Calculated properties

r2SCAN meta-GGA gives Fe6GaSb3 (space group P4/mmm) (remark: with spin-orbit coupling) an energy above competing phases of 152 meV/atom.
r2SCAN+rVV10 gives MgAlPO (space group P2) an energy above competing phases of 99 meV/atom and a cohesive energy of 4.77 eV/atom.
r2SCAN meta-GGA predicts that Re2Mn3Si (space group P6_3/mmc) (remark: with spin-orbit coupling) has an energy above competing phases of 53 meV/atom.
r2SCAN+U predicts that Sc2GaTiO5 (space group Cm) has an energy above competing phases of 43 meV/atom.
r2SCAN meta-GGA gives Ti4O7 (space group C2/m) an energy above competing phases of 7 meV/atom.
r2SCAN meta-GGA gives gamma-CuI (space group F-43m) an energy above competing phases of 22 meV/atom.
r2SCAN meta-GGA gives Ti5Os2O2 (space group I4/mmm) an energy above competing phases of 27 meV/atom and a states at Fermi level of 0.16 per eV per atom.
r2SCAN+rVV10 gives AuInO2 (space group R-3m) (remark: with spin-orbit coupling) an energy above competing phases of 54 meV/atom.
r2SCAN+U gives Mg10Mn2V3O15 (space group Cm) an energy above competing phases of 30 meV/atom.
HSE06+D3 predicts that PoTe2 (space group P-3m1) (remark: with spin-orbit coupling) has an energy above competing phases of 69 meV/atom.
r2SCAN+U predicts that CuPd3O4 (space group Pnnm) has an energy above competing phases of 3 meV/atom.